{"compound": "MgPd6Si4", "space_group": "P-6m2", "method": "r2SCAN meta-GGA", "energy above hull [meV/atom]": 15, "cohesive energy [eV/atom]": 4.70, "states at Fermi level [per eV per atom]": 0.29, "unenhanced Sommerfeld coefficient [mJ/(mol K²)]": 7.6, "density [g/cm³]": 7.84}
{"compound": "NbPd3Pt5", "space_group": "Imm2", "method": "PBEsol+DMFT", "electronic heat capacity coefficient γ [mJ/(mol K²)]": 17.649}
{"compound": "BaNiSn6", "space_group": "R-3m", "method": "r2SCAN meta-GGA", "energy above hull [meV/atom]": 95, "cohesive energy [eV/atom]": 3.50, "states at Fermi level [per eV per atom]": 0.28, "unenhanced Sommerfeld coefficient [mJ/(mol K²)]": 5.28, "density [g/cm³]": 6.67, "formation energy with spin-orbit coupling [eV/atom]": -0.218}
{"compound": "spinel CuCr2Te4", "method": "r2SCAN+rVV10", "isochoric heat capacity (50 K) [J/(mol K)]": 63.0, "isochoric heat capacity (100 K) [J/(mol K)]": 121.8, "isochoric heat capacity (200 K) [J/(mol K)]": 157.5, "isochoric heat capacity (298 K) [J/(mol K)]": 166.6, "isochoric heat capacity (600 K) [J/(mol K)]": 172.2, "isochoric heat capacity (1000 K) [J/(mol K)]": 173.6}